Calculated properties

Calculations on an AlGaAs$_{2}$(112) [zincblende (110)]/MgAs$_{4}$(100) junction with r2SCAN+rVV10 with HSE06 band edges yield a valence offset (film less substrate) of -0.27 eV and a conduction offset (film less substrate) of 0.08 eV. With r2SCAN+rVV10 with HSE06 band edges, we obtain for a CaS(100)/Si(100) junction, lattice match 3 a valence offset (film less substrate) of -2.08 eV and a conduction offset (film less substrate) of 0.199 eV. Calculations on P-3m1 HfS2(0001) on Imma Zn2SnO4(101) [spinel (111)] with r2SCAN+rVV10 with HSE06 band edges yield a valence offset (film less substrate) of -0.302 eV and a conduction offset (film less substrate) of -1.27 eV. With r2SCAN+rVV10 with HSE06 band edges, we obtain for a Ca$_{2}$SiO$_{4}$(100)/PbS(110) junction a valence offset (film less substrate) of -3.17 eV and a conduction offset (film less substrate) of 2.31 eV. Calculations on a LiBr(100)/trigonal Si$_{3}$N$_{4}$(10-10) junction with r2SCAN+rVV10 with HSE06 band edges yield a valence offset (film less substrate) of -0.698 eV and a conduction offset (film less substrate) of -0.708 eV. Calculations on a CuGaTe$_{2}$(110)/RbTbSe$_{2}$(10-14) junction with r2SCAN+rVV10 with HSE06 band edges (remark: 4f levels left out) yield a valence offset (film less substrate) of 0.88 eV and a conduction offset (film less substrate) of -0.46 eV. With r2SCAN+rVV10 with HSE06 band edges, we obtain for Ibam SiS2(100) on P42/mnm MgF2(101) a valence offset (film less substrate) of 3.31 eV and a conduction offset (film less substrate) of -2.44 eV. In experiments on the interface of SiO2 with ZnS, the valence band offset is 2.8 eV (ZnS's edge is the higher, (111) face). With r2SCAN+rVV10 with HSE06 band edges, we obtain for a trigonal SiO$_{2}$(10-10)/cubic ZnS(110) junction a valence offset (film less substrate) of -2.27 eV. With r2SCAN+rVV10 with HSE06 band edges, we obtain for a MgWO$_{4}$(110)/Gd$_{2}$Ti$_{2}$O$_{7}$(110) junction (remark: 4f levels left out) a valence offset (film less substrate) of -0.22 eV and a conduction offset (film less substrate) of 0.10 eV. Calculations on a BiOCl(001)/BiOI(001) junction, lattice match 2 with r2SCAN+rVV10 with HSE06 band edges yield a valence offset (film less substrate) of -1.32 eV and a conduction offset (film less substrate) of 0.0367 eV. With r2SCAN+rVV10 with HSE06 band edges, we obtain for a 6H SiC(0001)B/cubic ZrO$_{2}$(111) junction a valence offset (film less substrate) of 2.11 eV and a conduction offset (film less substrate) of 0.0291 eV. With r2SCAN+rVV10 with HSE06 band edges, we obtain for an orthorhombic BaTiO$_{3}$(010)/ZnSiAs$_{2}$(110) junction a valence offset (film less substrate) of -3.41 eV and a conduction offset (film less substrate) of -1.59 eV. With r2SCAN+rVV10 with HSE06 band edges, we obtain for an AgCoO$_{2}$(0001)/InGaO$_{3}$(0001) junction a valence offset (film less substrate) of 2.22 eV and a conduction offset (film less substrate) of 1.72 eV. Calculations on a LaNbO$_{4}$(110)/MgCN$_{2}$(01-12) junction with r2SCAN+rVV10 with HSE06 band edges yield a valence offset (film less substrate) of -0.268 eV and a conduction offset (film less substrate) of -0.0335 eV. Calculations on Cc Cu2SiSe3(010) on C2221 BaNb2O6(010) with r2SCAN+rVV10 with HSE06 band edges yield a valence offset (film less substrate) of 3.61 eV and a conduction offset (film less substrate) of 0.686 eV. With r2SCAN+rVV10 with HSE06 band edges, we obtain for a MgBr$_{2}$(0001)/Ga$_{2}$Te$_{5}$(100) junction a valence offset (film less substrate) of -2.13 eV and a conduction offset (film less substrate) of 1.84 eV. With HSE06, we obtain for a cubic CuI(110)/InGaAs$_{2}$(100) [zincblende (110)] junction (remark: not checked against measurements) a valence offset (film less substrate) of -0.24 eV and a conduction offset (film less substrate) of 1.72 eV. Calculations on an AgCuS(100)/Ag$_{2}$ZnSiS$_{4}$(010) junction with r2SCAN+rVV10 with HSE06 band edges yield a valence offset (film less substrate) of 1.25 eV and a conduction offset (film less substrate) of -0.605 eV. With r2SCAN+rVV10 with HSE06 band edges, we obtain for a Lu$_{2}$Si$_{2}$O$_{7}$(110)/Sr$_{3}$P$_{4}$(100) junction a valence offset (film less substrate) of -3.15 eV and a conduction offset (film less substrate) of 2.07 eV. With r2SCAN+rVV10 with HSE06 band edges, we obtain for a perovskite CaSnO$_{3}$(001)/GaAs(110) junction a valence offset (film less substrate) of -3.69 eV and a conduction offset (film less substrate) of -0.79 eV. Calculations on a PbTe(100)/tetragonal ZrO$_{2}$(001) junction with r2SCAN+rVV10 with HSE06 band edges yield a valence offset (film less substrate) of 3.87 eV and a conduction offset (film less substrate) of -1.44 eV. Calculations on a Bi$_{2}$Al$_{4}$O$_{9}$(100)/Nb$_{2}$Se$_{9}$(001) junction with r2SCAN+rVV10 with HSE06 band edges yield a valence offset (film less substrate) of -1.06 eV and a conduction offset (film less substrate) of 1.31 eV. Calculations on a Tb$_{2}$O$_{2}$Te(103)/BaSnO$_{3}$(110) junction with r2SCAN+rVV10 with HSE06 band edges (remark: 4f levels left out) yield a valence offset (film less substrate) of 2.51 eV and a conduction offset (film less substrate) of 1.69 eV. With HSE06, we obtain for a CuAlTe$_{2}$(110)/CuGaTe$_{2}$(110) junction a valence offset (film less substrate) of -0.24 eV. Calculations on Fd-3m Si(100) on R-3m TlBiS2(10-14) with r2SCAN+rVV10 with HSE06 band edges yield a valence offset (film less substrate) of -0.532 eV and a conduction offset (film less substrate) of 0.187 eV. With r2SCAN+rVV10 with HSE06 band edges, we obtain for Pna21 CdP2(100) on P63mc ZnO(11-20) a valence offset (film less substrate) of 1.67 eV and a conduction offset (film less substrate) of 1.26 eV. With r2SCAN+rVV10 with HSE06 band edges, we obtain for Fm-3m AgBr(111) on R-3c Al2O3(0001) a valence offset (film less substrate) of 0.948 eV and a conduction offset (film less substrate) of -5.30 eV. With r2SCAN+rVV10 with HSE06 band edges, we obtain for an AlAs(110)/InVO$_{4}$(112) junction a valence offset (film less substrate) of 3.21 eV and a conduction offset (film less substrate) of 0.541 eV. With r2SCAN+rVV10 with HSE06 band edges, we obtain for P-1 In4Sn3O12(001) on R-3m NaYS2(0001) a valence offset (film less substrate) of -1.92 eV and a conduction offset (film less substrate) of -2.32 eV. With r2SCAN+rVV10 with HSE06 band edges, we obtain for an AgGaSe$_{2}$(101)/MgGeAs$_{2}$(101) junction, lattice match 2 (remark: this method missed its lab check) a valence offset (film less substrate) of -0.27 eV and a conduction offset (film less substrate) of -0.40 eV. Calculations on a SrGa$_{4}$O$_{7}$(100)/CdAs$_{2}$(110) junction with r2SCAN+rVV10 with HSE06 band edges yield a valence offset (film less substrate) of -2.61 eV and a conduction offset (film less substrate) of 0.858 eV. With r2SCAN+rVV10 with HSE06 band edges, we obtain for I-43m Ca4Al6O13(100) on F-43m LuNiSb(100) a valence offset (film less substrate) of -4.48 eV and a conduction offset (film less substrate) of 0.77 eV.